Computed values

compound  symmetry  method  result
NaRhSi  Pnma  r²SCAN  average volume per atom 16.3 Å³ per atom
Ba₂Sn₃O₈  C2/m, no. 12  r²SCAN  elastic stiffness constant C44 48.7 GPa; elastic stiffness constant C55 52.1 GPa; elastic stiffness constant C66 16.1 GPa; elastic stiffness constant C15 1.5 GPa; elastic stiffness constant C25 -2.0 GPa; elastic stiffness constant C35 -13.7 GPa